When an Ag vacancy in AgBO2 [No. 9] (in equilibrium with the competing phases the host would decompose into) is calculated with r²SCAN with HSE06 band edges (remark: further charges may be stable), the defect formation energy of the -1 charge state for E_F at the valence band edge is 1.44 eV. We ran HSE06 on ordered Mg0.8Hg0.2S [No. 36] and found that its ΔH_f is -1.31 eV per atom. When the titanium vanadium aluminum carbide Ti2VAlC2 [No. 186] is calculated with r²SCAN, the ΔH_f is -0.85 eV per atom. We ran r²SCAN on the Ni-Zn-Al compound Ni6ZnAl8 [No. 148] and found that its imaginary dielectric function ε_2 (interband only) at 0.5 eV is 32, its imaginary dielectric function ε_2 (interband only) at 0.75 eV is 21, its imaginary dielectric function ε_2 (interband only) at 1 eV is 11, its imaginary dielectric function ε_2 (interband only) at 1.25 eV is 16, its imaginary dielectric function ε_2 (interband only) at 1.5 eV is 15 and its imaginary dielectric function ε_2 (interband only) at 2 eV is 13. We ran r²SCAN+rVV10 on C16H12BrNO3 [No. 4] and found that its electron occupation of the 2p subshell per carbon atom is 2.7, its centroid of the occupied C 2p PDOS (E_VBM = 0) is -4.56 eV, its electron occupation of the 1s subshell per hydrogen atom is 0.7, its centroid of the occupied H 1s PDOS (E_VBM = 0) is -5.52 eV, its electron occupation of the 2p subshell per oxygen atom is 4.5 and its centroid of the occupied O 2p PDOS (E_VBM = 0) is -3.59 eV. When the Ga–Si complex (Ga_Zr–Si_Zr) in monoclinic ZrO2 [No. 14] is calculated with PBE0 (remark: some electrons of Ga_Zr–Si_Zr(-3) may be the host's own; the host may rearrange around Ga_Zr–Si_Zr(-3); a level of Ga_Zr–Si_Zr may be missing), the (−/3−) thermodynamic transition level above the valence band edge is 5.50 eV. When the silver neptunium selenide Ag3NpSe4 [No. 12] is calculated with r²SCAN, the DOS at E_F is 0.33 per eV per atom. When double perovskite Ba2HoRuO6 is calculated with r²SCAN, the ΔH_f is -2.78 eV per atom. When the Y-Co-In compound Y5Co5In [No. 63] is calculated with r²SCAN, the electric field gradient (EFG) V_zz at indium nuclei is 13.6 ×10²¹ V/m², the EFG asymmetry (In) is 0.27, the absolute value of the nuclear quadrupole coupling constant of indium is 255 MHz and the max. NQR freq. (In) is 42.2 MHz. When bcc Fe (biaxially strained by +2% in the (110) plane) is calculated with PBEsol+DMFT, the max. long-lived d moment (PM state) is 1.706 μB and the max. instantaneous d moment is 2.311 μB. When substitutional S on the Br site (next to 2 Mg and 1 Ni) in magnesium nickel bromide Mg2NiBr6 [No. 12] (1 of 18 replaced) is calculated with r²SCAN, the total spin magnetic moment of the cell is 5 μB and the maximum local spin moment is 1.548 μB. When Sr2AgAu [Amm2] is calculated with r²SCAN, the imaginary dielectric function ε_2 (interband only) at 3 eV is 5.3 and the imaginary dielectric function ε_2 (interband only) at 5 eV is 3.7. We ran MACE-MPA-0 (machine-learned potential) on MgTiO3 [Pnma] (on the lattice of MgSiO3) and found that its lowest zone-centre optic mode frequency (negative when imaginary) is -134.3 cm⁻¹. When TiW2Se4Te2 [No. 156] is calculated with r²SCAN+rVV10, the mass density is 7.847 g cm⁻³, the mean nearest-neighbor separation is 2.610 angstrom, the cell length a is 3.399 angstrom, the cell parameter along the c axis is 20.87 angstrom and the average nearest-neighbor distance at the 6-coordinate Ti site is 2.728 angstrom. When coesite (SiO2) (biaxially strained by -1% in the (100) plane) is calculated with PBEsol, the hole effective mass (harmonic mean over directions) is 3.297 m₀, the median optical excitation energy is 12.84 eV, the energy difference ΔE with respect to the unstrained lattice is 1.730 meV atom⁻¹ and the average in-plane normal stress (+ tensile, − compressive) is -2.012 GPa. When TlCaO2Cl [No. 11] is calculated with r²SCAN, the shortest Tl–O distance is 2.04 angstrom, the shortest Ca–O distance is 2.30 angstrom and the shortest Tl–Cl distance is 2.78 angstrom. When FeCu3C6N6 [P-31m] is calculated with PBEsol, the average volume per atom is 16.3 A^3/atom. When the potassium yttrium cadmium bromide KYCdBr6 [No. 163] is calculated with r²SCAN+rVV10, the electric field gradient (EFG) V_zz at cadmium nuclei is -0.37 ×10²¹ V/m², the EFG asymmetry (Cd) is 0.00, the electric field gradient (EFG) V_zz at bromine nuclei is -12.3 ×10²¹ V/m², the EFG asymmetry (Br) is 0.58, the absolute value of the nuclear quadrupole coupling constant of bromine is 92.1 MHz and the max. NQR freq. (Br) is 48.6 MHz. When the cobalt manganese ruthenium nitride CoMn2RuN4 [No. 1] is calculated with r²SCAN, the d ln M/d ln V is 2.73 and the bulk modulus B is 111 GPa. When the Sc-Pd-Al compound Sc3PdAl2 [No. 123] is calculated with r²SCAN, the DOS at E_F is 0.41 per eV per atom. We ran r²SCAN with HSE06 band edges on a S vacancy in barium copper cadmium sulfide Ba2Cu2Cd2S5 [No. 12] (at (0, 0, 0) on Wyckoff site 2a, growth optimized to form this defect) (remark: further charges may be stable) and found that its defect formation energy of the +2 charge state for E_F at the valence band edge is 0.35 eV, its defect formation energy of the +1 charge state for E_F at the valence band edge is 1.55 eV, its defect formation energy of the 0 charge state for E_F at the valence band edge is 2.21 eV, its defect formation energy of the -1 charge state for E_F at the valence band edge is 4.35 eV and its defect formation energy of the -2 charge state for E_F at the valence band edge is 6.64 eV. When CaPtInSn [Amm2] is calculated with r²SCAN, the calculated energy band gap is 0.00 eV. We ran r²SCAN on Ti2V2Mo3 [C2/m] and found that its electron occupation of the 3d subshell per titanium atom is 2.9, its E_F-referenced center of mass of the occupied Ti 3d partial DOS is -1.48 eV, its electron occupation of the 3d subshell per vanadium atom is 3.9, its E_F-referenced center of mass of the occupied V 3d partial DOS is -1.46 eV, its electron occupation of the 4d subshell per molybdenum atom is 5.3 and its E_F-referenced center of mass of the occupied Mo 4d partial DOS is -2.27 eV. We ran HSE06 on the yttrium scandium telluride Y2ScTe4 [No. 12] and found that its max abs(m) in Sc atomic spheres is 0.43 μB. When the thallium iron sulfide Tl3Fe2S4 [No. 62] is calculated with r²SCAN, the average volume of thallium atoms by Bader partitioning is 29.7 Å3, the average volume of iron atoms by Bader partitioning is 12.0 Å3 and the average volume of sulfur atoms by Bader partitioning is 28.3 Å3. We ran r²SCAN on the (100) facet of neodymium nickel oxide Nd2NiO4 [No. 138] (remark: may be polar) and found that its surface energy per unit area is 2.06 J/m^2. We ran r²SCAN+rVV10 on BaLaCuSe3 [Pnma] (at 300 K) and found that its intragrain lattice thermal conductivity along a for a grain size of 100 nm is 0.99 W/(m K), its lattice thermal conductivity along the b axis within a single 100 nm grain is 1.8 W/(m K) and its phonon thermal conductivity in the c direction inside one 100 nm grain is 0.77 W/(m K). We ran HSE06 on Na3Ag3W2O6F6 [R-3] and found that its calculated lowest direct bandgap is 4.31 eV, its calculated energy gap including spin-orbit interaction is 3.97 eV and its calculated E_g^dir (with SOC) is 4.21 eV. When the aluminum americium bromide Al2AmBr8 [No. 13] is calculated with r²SCAN+rVV10, the magnitude of the spin contribution to the americium magnetic moment in the presence of SOC is 6.55 μB and the total spin moment (SOC included) is 6.87 μB per formula unit. We ran HSE06+D3(BJ) on the potassium thorium bromide K2ThBr6 [No. 162] (uniaxial [11-20] strain of +2%) and found that its average volume per atom is 37.9 A^3/atom. When the rubidium calcium thorium telluride Rb2CaThTe4 [No. 10] is calculated with r²SCAN+rVV10, the electron occupation of the 4p subshell per rubidium atom is 6.0, the centroid of the occupied Rb 4p PDOS (E_VBM = 0) is -10.84 eV, the electron occupation of the 6d subshell per thorium atom is 2.3, the electron occupation of the 5f subshell per thorium atom is 0.6, the centroid of the occupied Th 5f PDOS (E_VBM = 0) is -0.82 eV and the electron occupation of the 5s subshell per tellurium atom is 1.8. When LiSr3SbO6 [No. 167] is calculated with r²SCAN, the rms vibrational amplitude of lithium along a single axis at T = 298 K is 0.182 angstrom, the rms vibrational amplitude of strontium along a single axis at T = 298 K is 0.078 angstrom, the rms vibrational amplitude of antimony along a single axis at T = 298 K is 0.059 angstrom and the rms vibrational amplitude of oxygen along a single axis at T = 298 K is 0.097 angstrom.